DFT results

formula; space group; theory; magnetic moment [μB per formula unit]
triclinic LiH5TeO6; P1; DFT (PBE); 0.00
tetragonal Ba3Nb4O12; I4/mmm; DFT (r2SCAN); 0.00
tetragonal Pb2NiO4; P4_122; r2SCAN+U; 0.00
trigonal MgSnTe2; P-3m1; r2SCAN+rVV10; 0.00